First-principles data

| formula | symmetry | functional | remark | Pockels coefficient (r41) [pm/V] |
|---|---|---|---|---|
| ordered Mg0.25Zn0.75Se | P-43m | r2SCAN | signs depend on the cell's orientation | -1.96 |